Calculated properties

With r2SCAN, we obtain for Ag$_{3}$Ga$_{6}$Al in No. 164 an interband ε2 (0.5 eV) of 206, an interband ε2 (0.75 eV) of 106, an interband ε2 (1 eV) of 67, an interband ε2 (1.25 eV) of 45, an interband ε2 (1.5 eV) of 35 and an interband ε2 (2 eV) of 27.
Calculations on AgInS$_{2}$ in No. 156 with r2SCAN+rVV10 yield an interband ε2 (0.5 eV) of 5.1, an interband ε2 (0.75 eV) of 3.3, an interband ε2 (1 eV) of 1.5, an interband ε2 (1.25 eV) of 1.3, an interband ε2 (1.5 eV) of 1.4 and an interband ε2 (2 eV) of 1.5.
With r2SCAN+SOC, we obtain for Ag4SnP10 in R3m (remark: The undoped crystal's own electrons and holes change the coefficient by 10 μV/K or more up to 10²⁰ per cm³ at 300 K, up to 10²⁰ at 600 K and up to 10²⁰ at 900 K, and the second set's often at heavier doping and lower temperature too. Those values, of which some even have their sign reversed, hang on the overlap, and on giving electrons and holes the same relaxation time. r2SCAN can close a real gap. HSE06 gives these bands no gap) a undoped Seebeck coefficient with scattering by density of states (300 K) of -26 μV/K, a undoped Seebeck coefficient with scattering by density of states (600 K) of -50 μV/K and a undoped Seebeck coefficient with scattering by density of states (900 K) of -51 μV/K.
Calculations on matlockite-type BaIF in No. 129 (temp. 600 K) with r2SCAN+rVV10 yield a frequency below which heat is carried (50%) of 48 cm-1 and a frequency below which heat is carried (90%) of 91 cm-1.
With r2SCAN, we obtain for Tm$_{3}$Au$_{3}$Sb$_{4}$ in No. 220 a vibrational free energy (50 K) of 17 meV/atom, a vibrational free energy (100 K) of 10 meV/atom, a vibrational free energy (200 K) of -20 meV/atom, a vibrational free energy (298 K) of -61 meV/atom, a vibrational free energy (600 K) of -233 meV/atom and a vibrational free energy (1000 K) of -521 meV/atom.
Calculations on Na2AlIO6 in R3 with r2SCAN+rVV10 yield a net magnetic moment of 0.0 μB/atom.
Calculations on C$_{10}$H$_{5}$ClF$_{2}$N$_{2}$OS in No. 2 with r2SCAN+rVV10 yield an electrons per atom (filled shells, F 2p) of 5.2 and a band centre from the valence band top (filled shells, F 2p) of -6.32 eV.
With r2SCAN+rVV10, we obtain for La$_{4}$As$_{3}$Te in No. 47 (remark: metallic, and in good metals electrons carry most of the heat) a bulk over shear modulus of 1.70, a longitudinal sound speed of 4.48 km/s, a transverse sound speed of 2.57 km/s, a mean sound speed of 2.86 km/s, a Debye temperature of 272 K and a minimum lattice thermal conductivity of 0.55 W/(m K).
With r2SCAN, we obtain for DyPt3B in P4mm, #99 an absorption of a small sphere in water (400 to 700 nm) of 12 μm²/μm³ and an absorption of a small sphere in water (700 to 1350 nm) of 3.0 μm²/μm³.
With r2SCAN+rVV10, we obtain for MgCdTe2 in Pmn21 a shear modulus of 13 GPa and a Young's modulus of 36 GPa.
With r2SCAN, we obtain for CaBe$_{2}$Ge$_{2}$ in No. 129 a highest phonon energy of 68 meV.
Calculations on MgZnTeS in R3m (temperature: 300, grain: 20, mass of: S, mass: 79.0) with Boltzmann equation in r2SCAN+rVV10, with S's mass set to 79 yield a share of the lattice thermal conductivity that is tunnelling between modes at 300 K by the Boltzmann equation in r2SCAN, with one element's mass changed of 0.39 %, a share of the heat-carrying phonons' scattering that is by four-phonon collisions at 300 K by the Boltzmann equation in r2SCAN, with one element's mass changed of 14.8 %, a free path beyond which half of the heat is carried at 300 K by the Boltzmann equation in r2SCAN, with one element's mass changed of 99.3 nm, a lattice thermal conductivity along a at 300 K by the Boltzmann equation in r2SCAN, with one element's mass changed of 17.61 W/(m K), a lattice thermal conductivity along b at 300 K by the Boltzmann equation in r2SCAN, with one element's mass changed of 17.61 W/(m K) and a lattice thermal conductivity along c at 300 K by the Boltzmann equation in r2SCAN, with one element's mass changed of 12.76 W/(m K).